First-principles data

Within r2SCAN+rVV10, a-Hf₀.₅₁Zr₀.₂₉Lu₀.₁₂Ti₀.₀₈Ox (remark: a learned potential made the glass) is found to have a Cahill-Pohl minimum thermal conductivity at 300 K of 0.96 W/(m·K), a Cahill minimum lattice thermal conductivity κ_min at high temperature of 1.1 W/(m·K), a compressional wave velocity of 5.07 km s⁻¹ and a transverse elastic wave velocity of 2.64 km s⁻¹.

hexagonal Mn₃SnGe₂ (P6/mmm, #191) was studied in DFT-PBEsol, where its density of electronic states g(E) within roughly 0.4 eV on either side of the Fermi level equals 0.608 states/eV per atom, its electron spin polarization in an energy window around EF equals -7.33 % and its max. atomic spin moment ms equals 2.002 Bohr magnetons.

β-Ga₂O₃(100) contacted by FeAs was studied in r2SCAN with HSE06 band edges (remark: this method failed its lab check), where its Schottky barrier height for electrons equals 0.59 eV and its Schottky barrier height for holes equals 3.60 eV.

tetragonal Fe₃Ir₄Ga (P4/mmm, #123) was studied in hybrid DFT (HSE06), where its wavenumber of the lowest-lying optical phonon at the Brillouin zone centre (negative if imaginary) equals -88.41 cm-1.

Within G0W0@r2SCAN, tetragonal Mo₂O (I4₁/amd, #141) is found to have a hot-electron lifetime at 2 eV (G0W0) of 3.9 fs, an inelastic mean free path (IMFP) of 2 eV electrons from G₀W₀ of 1.1 nm, an inelastic mean free path (IMFP) of 5 eV electrons from G₀W₀ of 0.6 nm, a quasihole lifetime at 2 eV from one-shot GW of 5.0 fs and a G0W0 hole inelastic mean free path at 2 eV of 2.1 nm.

trigonal RbPtO₆Cl (P312, #149) (under uniaxial strain of +1% in the [0001] direction) was studied in DFT-PBEsol, where its wavenumber of the lowest-lying optical phonon at the Brillouin zone centre (negative if imaginary) equals 61.93 cm-1, its one-third of the trace of the high-frequency dielectric tensor equals 4.957, its long-wavelength index of refraction (isotropic average) equals 2.226 and its birefringence n∥ − n⊥ relative to the optic axis equals -0.850.

Within DFT (r2SCAN), tetragonal Ti₂Ni₄CdGa (P4/mmm, #123) is found to have a density of electronic states g(E) within roughly 0.4 eV on either side of the Fermi level of 0.933 states/eV per atom.

Electrons as charge carriers in rhombohedral Ba₃Lu₄O₉ (R3, #146) was studied in HSE06 with spin–orbit coupling, where its Seebeck coefficient S at T = 900 K and doping concentration 1e+18 cm⁻³ equals -612 μV/K, its Seebeck coefficient S at T = 900 K and doping concentration 1e+19 cm⁻³ equals -416 μV/K, its Seebeck coefficient S at T = 900 K and doping concentration 1e+20 cm⁻³ equals -235 μV/K and its Seebeck coefficient S at T = 900 K and doping concentration 1e+21 cm⁻³ equals -108 μV/K.

Si(100) contacted by Sr₅Si₃, with interfacial Sn was studied in DFT (r2SCAN), where its interfacial energy per unit area (γ_int) equals 0.04 J/m².

tetragonal Sc₂Ni₄GaSi₃ (P4̄m2, #115) was studied in DFT (r2SCAN), where its mean atoms-in-molecules (AIM) basin volume for Sc equals 11.0 Å^3, its mean atoms-in-molecules (AIM) basin volume for Ni equals 14.8 Å^3, its mean atoms-in-molecules (AIM) basin volume for Ga equals 13.6 Å^3 and its mean atoms-in-molecules (AIM) basin volume for Si equals 14.8 Å^3.

tetragonal HfNb₂Mo₃ (P4/mmm, #123) was studied in DFT (r2SCAN), where its CIELAB lightness L* equals 78, its CIELAB a* equals 3, its b* coordinate in CIELAB colour space equals 2 and its C* (CIELAB color) equals 3.

monoclinic CuCoF₅ (C2/c, #15) was studied in r2SCAN+U, where its net magnetization equals 0.00 μB per atom.

monoclinic Cu₃In₂ScO₆ (C2/m, #12) was studied in DFT-PBEsol, where its volume per atom equals 13.3 A^3/atom.

In5IBr4 (C2/m) was studied in r2SCAN+rVV10, where its energy above the convex hull equals 63 meV atom⁻¹, its cohesive energy of the solid equals 2.70 eV atom⁻¹, its ρ equals 5.07 g/cm^3 and its formation enthalpy with spin-orbit coupling equals -0.624 eV atom⁻¹.

ZrCuSiAs-type LaZnAsO was studied in DFT-PBEsol, where its wavenumber of the lowest-lying optical phonon at the Brillouin zone centre (negative if imaginary) equals 64.74 cm-1, its average κL at 300 K equals 6.229 W/(m·K), its κph(300 K) perpendicular to the c axis equals 7.676 W/(m·K) and its average lattice thermal conductivity of the isotopically pure crystal at 300 K equals 6.275 W/(m·K).

TaNb3CN3 (P3m1) was studied in SevenNet-0 (machine-learned potential), where its wavenumber of the lowest-lying optical phonon at the Brillouin zone centre (negative if imaginary) equals 29.92 cm-1.

triclinic NaYP₂Se₆ (P1̄, #2) was studied in r2SCAN+rVV10, where its energy above the convex hull equals 0.0 meV atom⁻¹, its cohesive energy of the solid equals 3.78 eV atom⁻¹ and its ρ equals 4.30 g/cm^3.

orthorhombic FrCs₃Br₄ (Cmmm, #65) ((010) biaxial strain, ε∥ = -2.25%, ε⊥ = 0) was studied in r2SCAN+D3(BJ)-ATM (remark: without LO-TO splitting), where its highest optical phonon frequency at Γ equals 93 cm-1.

monolayer WSSe (Se side down) on RuAl(110) was studied in r2SCAN+rVV10 with HSE06 band edges (remark: this method failed a lab check: a barrier's change between two contacts, against spectra), where its Schottky barrier height for electrons equals 0.982 eV and its Schottky barrier height for holes equals 0.948 eV.

spinel Sn3N4 (Fd-3m) was studied in DFT (r2SCAN), where its computed electronic band gap equals 0.92 eV. Experimentally, it has a band gap of 1.55 eV (γ, spinel).

monoclinic CaAl₂Si₃O₁₀ (Cc, #9) was studied in hybrid DFT (HSE06), where its computed electronic band gap equals 6.49 eV.

trigonal K₂ZrAs₂O₆ (P3̄m1, #164) was studied in DFT (r2SCAN), where its conduction-band effective mass equals 0.89 m0.

the monoclinic RbAgS₃ (001) surface (C2/c, #15) (14.0 Å slab) was studied in hybrid DFT (HSE06), where its valence band maximum below the vacuum level equals 5.09 eV.

InAl4Sb5 (I-4) was studied in DFT (r2SCAN), where its high-frequency dielectric constant ε∞ (r2SCAN) equals 10.81.